Q: What does r²SCAN give for the (100) face of spinel Lu₂CdS₄ (terminated by a half-occupied layer of Cd over 2 S, from the bulk band edges)?
A: The surface electron affinity is 4.47 eV.

Q: What does r²SCAN+rVV10 give for TaMoTe₄ [Pmn2₁]?
A: The elastic stiffness constant C44 is 3.4 GPa, the elastic stiffness constant C55 is 25.3 GPa and the elastic stiffness constant C66 is 45.5 GPa.

Task: estimate the HSE result for Ag₂Al₂TeSe₃ [C2].
Answer: theoretical minimum direct band gap 2.17 eV, crystallographic density Dx 5.02 g/cc and signed distance to the hull of all other phases (positive above) 10 meV atom⁻¹

Q: What does r²SCAN+rVV10 give for Nd₂USe₅ [Pnma]?
A: The maximum atomic-sphere spin moment excluding 4f moments is 1.95 Bohr magnetons, the average spin splitting within 1 eV below the valence band maximum is 0.009 eV, the average spin splitting in the lowest 1 eV of unoccupied states is 0.006 eV and the energy difference E_non-AM − EAM between the most stable non-altermagnetic and altermagnetic orders is 0.3 meV per magnetic atom.

Task: estimate the r²SCAN result for TaV₅Mo₂ [I4/mmm].
Answer: electric field gradient Vzz at Ta 1.53 ×10²¹ V/m², EFG asymmetry (Ta) 0.00, unsigned quadrupole coupling constant (QCC) of Ta 117 MHz, position of the highest-frequency peak in the tantalum NQR spectrum 25.2 MHz, electric field gradient Vzz at Mo 1.27 ×10²¹ V/m² and EFG asymmetry (Mo) 0.93

Task: estimate the r²SCAN+rVV10 result for the (001) surface of Ag3SbSe2S2 [C2] (ending in half a plane of Ag over Se).
Answer: directionally averaged tensile surface stress -0.4 N/m

Q: What does r²SCAN give for LiTcO₄ [P1̄]?
A: The volume per atom is 14.2 Å3/atom.

Q: What does r²SCAN+rVV10 give for C2/m NbSb2(001) on Amm2 BaTiO3(100) (remark: this method failed a lab check: work of separation)?
A: The work of separation per unit area is 1.88 J m-2.

Task: estimate the r²SCAN+U result for LiTl₂UCl₆ [P2₁/c].
Answer: volume per atom 28.4 Å3/atom

Task: estimate the r²SCAN result for Y₂Sc₂AlN₅ [R3m].
Answer: lowest Γ-point phonon frequency excluding acoustic modes (imaginary reported as negative) 103.2 cm-1

Task: estimate the MS1 result for a neutral As-on-Cd antisite (As_{Cd}) in Cs₂SrCdAs₂ [P4̄m2] (48-atom cell, chemical potentials of the pure elements) (remark: doubtful: it includes the strain energy of another functional's geometry).
Answer: E_form 1.03 eV

Task: estimate the r²SCAN+rVV10 result for TaP₂Se₆ [R3].
Answer: bulk modulus B 20 GPa

Q: What does r²SCAN+U give for Co₃OF₅ [Amm2]?
A: The electron effective mass along the c axis is 8.9 m0 and the me* along a is 42 m0.

Q: What does r²SCAN give for NaTl₂AgF₈ [I4̄m2]?
A: The volume per atom is 13.5 Å3/atom.

In the lab, Ga2O3 (β, C2/m) shows a defect level above the valence band of 0.165 eV (film, for N, acceptor).
Task: estimate the HSE result for a N atom occupying an O lattice site (N_{O}) in alpha-Ga₂O₃.
Answer: (0/-) CTL above the VBM 2.21 eV and (0/-) CTL below the CBM 2.41 eV

Q: What does r²SCAN+rVV10 give for Ba₃In₂As₄ [Pnnm]?
A: The electron effective mass along the c axis is 0.11 m0, the me* along a is 0.15 m0 and the effective mass of electrons along the crystallographic b axis is 0.19 m0.

Task: estimate the r²SCAN+rVV10 result for WMo₃Se₂S₆ [P3m1].
Answer: W 5d electron count per atom (filled states) 4.9, Mo 4d electron count per atom (filled states) 5.2, band center ε_4d − E_VBM of occupied Mo states -3.48 eV, Se 4p electron count per atom (filled states) 4.2, band center ε_4p − E_VBM of occupied Se states -3.38 eV and S 3p electron count per atom (filled states) 4.3

Task: estimate the PET-OMAD-S (machine-learned potential) result for CdAl₄P₄Te [R3m] (remark: without LO-TO splitting).
Answer: highest Γ-point phonon frequency 439 cm-1

Task: estimate the r²SCAN+rVV10 result for CdMnSe2 [P3m1].
Answer: mn* parallel to the (001) plane 0.19 m0 and electron effective mass along the c axis 0.23 m0

Q: What does r²SCAN+rVV10 give for CsICl2 [R-3m]?
A: The electron effective mass m* is 1.20 m0.

Q: What does r²SCAN+SOC give for a neutral C-on-N antisite in Nb2CN [Cmc21] (32-atom cell)?
A: The DOS near EF (about ±0.4 eV) is 0.541 states/eV per atom.

Measurements on Cu (Fm-3m) find an activation energy of diffusion of 53.5 kcal/mol (for Cr, bulk (lattice) diffusion, tracer).
Q: What does r²SCAN give for Va_{Cu}-mediated Cr_{Cu} diffusion in Cu [Fm3̄m] (fcc)?
A: The E_mig for 3D diffusion is 0.74 eV, the energy of the highest saddle point for an impurity jump is 0.63 eV, the diffusional activation energy is 1.88 eV, the monovacancy formation energy is 1.18 eV and the solute–vacancy pair binding energy (negative = repulsive) is 0.03 eV.

Task: estimate the r²SCAN+rVV10 result for Na₂LaScSeS₃ [Pm] (-1% (010) biaxial strain).
Answer: volume per atom 22.9 Å3/atom

Task: estimate the revTPSS result for ordered Ga₀.₂₅Sc₀.₇₅N [Imm2].
Answer: formation energy per atom -1.40 eV atom⁻¹